First-principles data

Within r²SCAN, Ce2WN4 (space group I4/mmm, No. 139) is found to have a W–N nearest-neighbor distance of 1.97 Å and a Ce–N nearest-neighbor distance of 2.27 Å.
Within r²SCAN, YV2Fe5Co5 (space group Imm2, No. 44) is found to have a first-neighbor distance r(Co–Co) of 2.33 Å, a first-neighbor distance r(Fe–Fe) of 2.34 Å, a first-neighbor distance r(V–V) of 2.37 Å, a Fe–Co nearest-neighbor distance of 2.40 Å and an Y–Co nearest-neighbor distance of 2.99 Å.
Within r²SCAN, K2AgIn3F12 (space group R-3m, No. 166) is found to have an In–F nearest-neighbor distance of 2.02 Å, an Ag–F nearest-neighbor distance of 2.59 Å and a K–F nearest-neighbor distance of 2.62 Å.
Within r2SCAN+U, cubic BaFeO3 is found to have a Fe–O nearest-neighbor distance of 1.98 Å and a Ba–O nearest-neighbor distance of 2.80 Å.
Ti4CrTc5 (space group P4/mmm, No. 123) was studied in r²SCAN, where its Cr–Tc nearest-neighbor distance equals 2.59 Å and its Ti–Tc nearest-neighbor distance equals 2.64 Å.
Within r2SCAN+rVV10, CsNpBr4 (space group Cmcm) is found to have a Np–Br nearest-neighbor distance of 2.78 Å and a Cs–Br nearest-neighbor distance of 3.67 Å.
Within r²SCAN, Hf2Zn3In (space group Fmmm) is found to have a first-neighbor distance r(Zn–Zn) of 2.46 Å, a Zn–In nearest-neighbor distance of 2.62 Å, a Hf–Zn nearest-neighbor distance of 2.91 Å and a Hf–In nearest-neighbor distance of 3.01 Å.
Ti2Ir2Sn (space group P4/mbm, No. 127) was studied in r²SCAN, where its Ti–Ir nearest-neighbor distance equals 2.65 Å and its Ir–Sn nearest-neighbor distance equals 2.91 Å.
Within r²SCAN, La3Mg4Ni4 (space group Immm, No. 71) is found to have a Mg–Ni nearest-neighbor distance of 2.63 Å and a La–Ni nearest-neighbor distance of 2.84 Å.
La5Sc4Sn4 (space group I4/m, No. 87) was studied in r²SCAN, where its Sc–Sn nearest-neighbor distance equals 3.01 Å and its La–Sn nearest-neighbor distance equals 3.38 Å.
Within r²SCAN, La3Ta2N5Se2 (space group I4/mmm) is found to have a Ta–N nearest-neighbor distance of 1.95 Å, a La–N nearest-neighbor distance of 2.68 Å and a Ta–Se nearest-neighbor distance of 2.89 Å.
RbSbB2O6 (space group Pmn21) was studied in r²SCAN, where its B–O nearest-neighbor distance equals 1.35 Å, its Sb–O nearest-neighbor distance equals 1.92 Å and its Rb–O nearest-neighbor distance equals 2.89 Å.
Within r2SCAN+U, CaCuHg2F8 (space group P-1, No. 2) is found to have a Cu–F nearest-neighbor distance of 1.89 Å, a Hg–F nearest-neighbor distance of 2.26 Å and a Ca–F nearest-neighbor distance of 2.27 Å.
Within r²SCAN, Y2IrCu (space group P4/mmm) is found to have an Y–Cu nearest-neighbor distance of 2.97 Å and an Y–Ir nearest-neighbor distance of 2.97 Å.
Within r2SCAN+U, CuWO4 (space group P-1, No. 2) is found to have a W–O nearest-neighbor distance of 1.75 Å and a Cu–O nearest-neighbor distance of 1.90 Å.
C32H20B2F20P2 (space group P-1) was studied in r2SCAN+rVV10, where its C–H nearest-neighbor distance equals 1.08 Å, its C–F nearest-neighbor distance equals 1.33 Å, its first-neighbor distance r(C–C) equals 1.38 Å, its C–B nearest-neighbor distance equals 1.62 Å and its C–P nearest-neighbor distance equals 1.84 Å.
Within r²SCAN, LaRhIr (space group Imma, No. 74) is found to have a first-neighbor distance r(Ir–Ir) of 2.70 Å, a first-neighbor distance r(Rh–Rh) of 2.72 Å and a La–Rh nearest-neighbor distance of 3.17 Å.
CaMg4Ga2 (space group Cmmm, No. 65) was studied in r²SCAN, where its first-neighbor distance r(Ga–Ga) equals 2.44 Å, its Mg–Ga nearest-neighbor distance equals 2.75 Å and its Ca–Ga nearest-neighbor distance equals 3.38 Å.
Within r²SCAN, Li2ZrGeO (space group P4/mmm) is found to have a Li–O nearest-neighbor distance of 1.96 Å, a Zr–O nearest-neighbor distance of 2.18 Å and a Zr–Ge nearest-neighbor distance of 2.78 Å.
Within r2SCAN+rVV10, Cs2TiPo3 (space group Cmcm, No. 63) is found to have a Ti–Po nearest-neighbor distance of 2.67 Å and a Cs–Po nearest-neighbor distance of 3.85 Å.
Within r²SCAN, BaMgZn4Al2 (space group R-3m) is found to have a Zn–Al nearest-neighbor distance of 2.61 Å, a Mg–Zn nearest-neighbor distance of 2.75 Å and a Ba–Zn nearest-neighbor distance of 3.40 Å.
CsRbMoSe4 (space group P21/m, No. 11) was studied in r2SCAN+rVV10, where its Mo–Se nearest-neighbor distance equals 2.31 Å, its Rb–Se nearest-neighbor distance equals 3.40 Å and its Cs–Se nearest-neighbor distance equals 3.67 Å.
RbCoHfS3 (space group P21/m) was studied in r²SCAN, where its Co–S nearest-neighbor distance equals 2.28 Å, its Hf–S nearest-neighbor distance equals 2.50 Å and its Rb–S nearest-neighbor distance equals 3.29 Å.
Within r²SCAN, CaRh6Sb3As (space group P-6m2, No. 187) is found to have a Rh–As nearest-neighbor distance of 2.54 Å, a Rh–Sb nearest-neighbor distance of 2.58 Å and a Ca–Sb nearest-neighbor distance of 3.14 Å.
Within r2SCAN+U, Rb2SrPuO4 (space group P2/m, No. 10) is found to have a Pu–O nearest-neighbor distance of 2.18 Å, a Sr–O nearest-neighbor distance of 2.52 Å and a Rb–O nearest-neighbor distance of 2.86 Å.
Sr2Mg4Ag3Zn (space group P-4m2, No. 115) was studied in r²SCAN, where its Mg–Ag nearest-neighbor distance equals 2.71 Å, its Mg–Zn nearest-neighbor distance equals 2.71 Å and its Sr–Ag nearest-neighbor distance equals 3.53 Å.
Within r2SCAN+U, BaV10O17 (space group C2/c, No. 15) is found to have a V–O nearest-neighbor distance of 1.75 Å and a Ba–O nearest-neighbor distance of 2.80 Å.
Ag3PS4 (space group P-43n, No. 218) was studied in r²SCAN, where its P–S nearest-neighbor distance equals 2.06 Å and its Ag–S nearest-neighbor distance equals 2.62 Å.
Within r²SCAN, SrPd4F12 (space group Im-3, No. 204) is found to have a Pd–F nearest-neighbor distance of 2.08 Å and a Sr–F nearest-neighbor distance of 2.66 Å.
Within r²SCAN, V5S4 (space group I4/m, No. 87) is found to have a V–S nearest-neighbor distance of 2.37 Å.
Y2Rh2In3 (space group C2/m, No. 12) was studied in r²SCAN, where its Rh–In nearest-neighbor distance equals 2.72 Å and its Y–Rh nearest-neighbor distance equals 2.96 Å.
CaBeNbN3 (space group P21/m, No. 11) was studied in r²SCAN, where its Be–N nearest-neighbor distance equals 1.69 Å, its Nb–N nearest-neighbor distance equals 2.05 Å and its Ca–N nearest-neighbor distance equals 2.44 Å.